Simulation summary

compound & space group & system & functional & remark & result \\
\hline
clinopyroxene ZnSiO$_{3}$ & C2/c, #15 & electrons in the conduction band & r²SCAN+SOC & - & largest ratio of power factor to scattering time at 300 K 2.7 ×10¹⁰ W/(m K² s); largest ratio of power factor to scattering time at 600 K 7.6 ×10¹⁰ W/(m K² s); largest ratio of power factor to scattering time at 900 K 14 ×10¹⁰ W/(m K² s) \\
orthorhombic AlScMgO$_{4}$ & Imma, #74 & - & optB88-vdW & - & calculated direct band gap 4.271 eV \\
trigonal Sn$_{4}$Ti$_{8}$ON$_{3}$ & P$\bar{3}$m1, #164 & - & r²SCAN & metallic, and in good metals electrons carry most of the heat & K/μ 2.11; longitudinal sound velocity v$_{L}$ 5.80 km/s; S-wave velocity V$_{S}$ 3.13 km/s; average sound velocity 3.49 km/s; θ$_{Debye}$ 426 K; κ$_{L}$,min 1.1 W m⁻¹ K⁻¹ \\
orthorhombic Ir$_{2}$NiY$_{2}$ & Immm, #71 & - & r²SCAN & - & ε$_{2}$^inter(3 eV) 14; ε$_{2}$^inter(5 eV) 8.5 \\
cubic Ir$_{3}$ScB & Pm$\bar{3}$m, #221 & - & r²SCAN & - & scandium electric field gradient (V$_{zz}$) 0.00 ×10²¹ V/m²; boron electric field gradient (V$_{zz}$) 0.00 ×10²¹ V/m² \\
Y0.75Gd1.25O3 & Ia-3 & random alloy & r²SCAN & - & mean atomic volume 15 Å³ per atom \\
orthorhombic SnBa$_{3}$TeS$_{4}$ & Cmcm, #63 & vacancy on the Te sublattice (V$_{\mathrm{Te}}$) & r²SCAN+rVV10 with HSE06 band edges & further charges may be stable & E(0/2+) - E$_{VBM}$ 0.72 eV; E$_{CBM}$ - E(0/2+) 2.04 eV \\
Na3PtH4 & Cmcm & - & r²SCAN & - & lightness in the CIE L*a*b* color space 67; CIELAB a* (+ red, − green) 0.00; CIELAB yellow-blue coordinate b* 2; chroma (C*$_{ab}$) 2 \\
orthorhombic Au$_{11}$Sc$_{3}$ & Immm, #71 & - & r²SCAN & - & plasma frequency 4.03 eV; v$_{F}$,rms 5.02 ×10⁵ m/s; interconnect figure of merit ρλ 16.6 ×10⁻¹⁶ Ω m²; minimum plasma frequency 3.79 eV; maximum plasma frequency 4.33 eV; resistivity scaling figure of merit ρλ for the best axis 15.0 ×10⁻¹⁶ Ω m² \\
P-6m2 WN(0001) on R-3m Ba3P2O8(0001) & - & - & r²SCAN+rVV10 & - & minimum interfacial distance 2.95 Å; potential step due to the interface dipole 2.87 eV \\
monoclinic ScLa$_{3}$Se$_{4}$O$_{4}$ & C2, #5 & - & PBEsol & - & Debye temperature from elastic constants 306.1 K \\
LaRu2AlO6 & Pmn21 & - & SG4 & - & average DOS within approximately ±0.4 eV of the Fermi level 0.603 states/eV per atom \\
Al4GeS7 & Pmn21 & - & r²SCAN & - & average on-site IFC (Al) 209 N/m; average on-site IFC (Ge) 90 N/m; average on-site IFC (S) 153 N/m \\
cubic Mo$_{3}$TiN$_{4}$ & Pm$\bar{3}$m, #221 & - & r²SCAN & has imaginary modes; without LO-TO splitting & top zone-centre optical mode 462 1/cm \\
monoclinic GaCdAgTe$_{3}$ & Cm, #8 & - & r²SCAN+rVV10 & - & distance to the convex hull 22 meV/atom; cohesive energy 2.86 eV per atom; theoretical density 5.88 g/cc; formation energy with SOC -0.344 eV per atom \\
triclinic In$_{2}$NiTe$_{4}$ & P1, #1 & - & HSE06 & - & calculated direct gap E$_{g}$^dir 1.25 eV \\